DFT results

Ag2SnTeS2 (Cmc21); r2SCAN+SOC (remark: The undoped crystal's own electrons and holes change the coefficient by 10 μV/K or more up to 10¹⁸ per cm³ at 600 K and up to 10¹⁹ at 900 K, and the second set's often at heavier doping and lower temperature too. Those values, of which some even have their sign reversed, hang on the gap, and on giving electrons and holes the same relaxation time. r2SCAN usually makes a gap too narrow. HSE06 gives these bands a gap of 1.06 eV); carrier concentration n = p in the undoped material at 300 K 2.1e+14 per cm³; carrier concentration n = p in the undoped material at 600 K 1.2e+17 per cm³; carrier concentration n = p in the undoped material at 900 K 1.5e+18 per cm³
BaSnS3 (Pnma); r2SCAN+SOC (remark: The undoped crystal's own electrons and holes change the coefficient by 10 μV/K or more up to 10¹⁸ per cm³ at 900 K, and the second set's often at heavier doping and lower temperature too. Those values hang on the gap, and on giving electrons and holes the same relaxation time. r2SCAN usually makes a gap too narrow); carrier concentration n = p in the undoped material at 600 K 2.6e+15 per cm³; carrier concentration n = p in the undoped material at 900 K 2.1e+17 per cm³
Sr2CaAl2As4 (C2/m); HSE06+SOC; carrier concentration n = p in the undoped material at 600 K 2.4e+16 per cm³; carrier concentration n = p in the undoped material at 900 K 6e+17 per cm³
magnesium platinum silicide (Mg<sub>2</sub>PtSi) (P6<sub>3</sub>/mmc); HSE06+SOC; carrier concentration n = p in the undoped material at 300 K 2.9e+21 per cm³; carrier concentration n = p in the undoped material at 600 K 2.9e+21 per cm³; carrier concentration n = p in the undoped material at 900 K 3e+21 per cm³
calcium gallium arsenide (Ca<sub>3</sub>GaAs<sub>3</sub>) (Pnma); r2SCAN+SOC (remark: The undoped crystal's own electrons and holes change the coefficient by 10 μV/K or more up to 10¹⁹ per cm³ at 900 K, and the second set's often at heavier doping and lower temperature too. Those values hang on the gap, and on giving electrons and holes the same relaxation time. r2SCAN usually makes a gap too narrow. HSE06 gives these bands a gap of 0.95 eV); carrier concentration n = p in the undoped material at 600 K 5.2e+16 per cm³; carrier concentration n = p in the undoped material at 900 K 1e+18 per cm³
inverse perovskite Ba<sub>3</sub>GeO (Pnma); HSE06+SOC; carrier concentration n = p in the undoped material at 300 K 2.1e+14 per cm³; carrier concentration n = p in the undoped material at 600 K 1.9e+17 per cm³; carrier concentration n = p in the undoped material at 900 K 2.8e+18 per cm³
barium calcium bismuth oxide (Ba<sub>3</sub>CaBi<sub>2</sub>O<sub>9</sub>) (P-3m1); r2SCAN+SOC (remark: The undoped crystal's own electrons and holes change the coefficient by 10 μV/K or more up to 10¹⁹ per cm³ at 600 K and up to 10²⁰ at 900 K, and the second set's often at heavier doping and lower temperature too. Those values, of which some even have their sign reversed, hang on the gap, and on giving electrons and holes the same relaxation time. r2SCAN usually makes a gap too narrow. HSE06 gives these bands a gap of 1.38 eV); carrier concentration n = p in the undoped material at 300 K 9.5e+14 per cm³; carrier concentration n = p in the undoped material at 600 K 5.6e+17 per cm³; carrier concentration n = p in the undoped material at 900 K 5.9e+18 per cm³